First-principles data

Nb3AsN [Cmcm] was studied in r²SCAN, where its real dielectric function ε1(633 nm) equals -2.7 and its imaginary part of the dielectric constant at a wavelength of 633 nm equals 21. Within HSE, AgHg2NpO6 [P-1] is found to have a calculated band gap of 1.73 eV.